Formula, Space group, Case, Method, Remark, Result, observed
MgBe2ZnSe3S, Cm, -, DFT-HSE06, doubtful: it includes the strain energy of another functional's geometry, mixing enthalpy with respect to P-42m MgBe2ZnSe4 and P-42m MgBe2ZnS4 7.795 meV atom⁻¹, -
MgCo6As4, P-6m2, -, DFT-r2SCAN, -, Co-3d N(E_F) per eV per Co atom 0.43; As-4s N(E_F) per eV per As atom 0.017; As-4p N(E_F) per eV per As atom 0.14, -
C10H6S2, P-1, 3 GPa, HSE06+D3(BJ), -, calculated energy gap 2.79 eV, -
Cr9FeB6, I4/m, -, DFT-r2SCAN, -, bulk modulus B_0 239 GPa, -
calcite-type NiCO3, -, -, rVV10, -, E_f -1.26 eV atom⁻¹, "formation enthalpy -664 kJ/mol, or -1.376 eV/atom (298 K)"
Mg2GaAl2, Cmmm, -, DFT-r2SCAN, -, imaginary dielectric function ε_2 (interband only) at 0.5 eV 71; imaginary dielectric function ε_2 (interband only) at 0.75 eV 60; imaginary dielectric function ε_2 (interband only) at 1 eV 47; imaginary dielectric function ε_2 (interband only) at 1.25 eV 41; imaginary dielectric function ε_2 (interband only) at 1.5 eV 48; imaginary dielectric function ε_2 (interband only) at 2 eV 22, -
Pd (100) (Fm-3m) on a Ba3MgNb2O9 (01-11) (P-3m1) substrate, -, -, r²SCAN+rVV10 with HSE06 band edges, this method failed a lab check: a barrier's change between two metals on one substrate, Schottky barrier Φ_n 1.37 eV; Schottky barrier Φ_p 2.89 eV, -
ZrNiRhAu, Pmmm, -, DFT-r2SCAN, -, unscreened free-carrier plasma energy ħω_p 2.60 eV; lowest principal unscreened plasma frequency 2.40 eV; lowest bulk plasmon energy 13.16 eV; solar absorptance at zero transmittance 41 %; visible light transmittance of a 10 nm film 10 %; bandwidth of hyperbolic dispersion 0.00 eV, -